Computed values

* NiAu5Sn6 (R-3): r2SCAN+rVV10 (remark: doubtful) AuSn–NiSn mixing energy (P63/mmc endmembers as reference) 10.22 meV atom⁻¹